When CrAmCmHfO6 (space group F-43m) is calculated with HSE06, the calculated Eg^dir is 1.52 eV.
We ran HSE06 on LiNiAsO4 (space group Imma) and found that its calculated Eg^dir is 4.70 eV, its density is 5.04 g/cm3 and its energy relative to competing phases is 12 meV atom⁻¹.
We ran HSE06 on ZnFe2Cl8 (space group #12) and found that its calculated Eg^dir is 3.51 eV.
When CrGeI4 (space group #10) is calculated with HSE06, the calculated Eg^dir is 1.92 eV.
We ran HSE06 on SmHI2 (space group #194) (remark: 4f levels left out) and found that its calculated Eg^dir is 3.93 eV.
We ran HSE06 on MnZrV2O6 (space group #1) and found that its calculated Eg^dir is 2.47 eV.
When Ra2MnBr6 (space group #14) is calculated with HSE06, the calculated Eg^dir is 4.83 eV and the calculated fundamental gap including spin–orbit effects is 4.77 eV.
We ran HSE06 on Rb3KVCl6 (space group #167) and found that its calculated Eg^dir is 4.26 eV.
We ran r2SCAN+rVV10 on CsCdInBr6 (space group #149) and found that its calculated Eg^dir is 3.33 eV.
When Ba2BiAt (space group R-3m) is calculated with HSE06, the calculated Eg^dir is 1.54 eV, the calculated fundamental gap including spin–orbit effects is 0.90 eV and the calculated minimum direct band gap with spin-orbit coupling is 1.03 eV.
When Al2Te4O11 (space group #14) is calculated with HSE06, the calculated Eg^dir is 4.07 eV.
We ran HSE06 on C10H8N4 (space group #2) and found that its calculated Eg^dir is 3.15 eV and its calculated fundamental gap including spin–orbit effects is 3.09 eV.
When Ti2Si2O7 (space group #12) is calculated with r²SCAN, the calculated Eg^dir is 1.05 eV.
When cubic La2O3 (space group Ia-3) is calculated with HSE06, the calculated Eg^dir is 5.12 eV. In experiments on La2O3 (C-form, Ia-3), the optical gap is 5.6 eV (film, onset of strong absorption, UV absorption edge).
When CsBe2ScF8 (space group #148) is calculated with HSE06, the calculated Eg^dir is 8.55 eV and the calculated fundamental gap including spin–orbit effects is 8.49 eV.
We ran HSE06 on C12H17ClO3 (space group #2) and found that its calculated Eg^dir is 5.24 eV and its calculated fundamental gap including spin–orbit effects is 5.23 eV.
When C9H20Br5N (space group #82) is calculated with HSE06, the calculated Eg^dir is 4.06 eV and the calculated fundamental gap including spin–orbit effects is 3.59 eV.
We ran HSE06 on CsPu2Br5 (space group #71) and found that its calculated Eg^dir is 1.20 eV.
When FeAs4 (space group #20) is calculated with HSE06, the calculated Eg^dir is 1.61 eV and the calculated fundamental gap including spin–orbit effects is 1.47 eV.
We ran HSE06 on CuIrSiS4 (space group #74) and found that its calculated Eg^dir is 2.06 eV, its calculated fundamental gap including spin–orbit effects is 2.06 eV and its calculated minimum direct band gap with spin-orbit coupling is 2.06 eV.
We ran HSE06 on MgCd2Cl6 (space group #12) and found that its calculated Eg^dir is 5.33 eV and its calculated fundamental gap including spin–orbit effects is 5.20 eV.
When Bi2Sn5O13 (space group #2) is calculated with HSE06, the calculated Eg^dir is 4.08 eV and the calculated fundamental gap including spin–orbit effects is 3.49 eV.
We ran HSE06 on C6H16I2N2Pd (space group #15) and found that its calculated Eg^dir is 2.68 eV, its calculated fundamental gap including spin–orbit effects is 2.58 eV and its calculated minimum direct band gap with spin-orbit coupling is 2.58 eV.
When α-silver gallium oxide (space group #166) is calculated with r2SCANh, the calculated Eg^dir is 3.23 eV, the calculated fundamental gap including spin–orbit effects is 1.88 eV, the density is 7.32 g/cm3 and the energy relative to competing phases is -57 meV atom⁻¹. When AgGaO2 (R-3m) is measured, the band gap is 2.38 eV (α, delafossite). When AgGaO2 (β, cristobalite structure, Pna21) is measured, the band gap is 2.18 eV.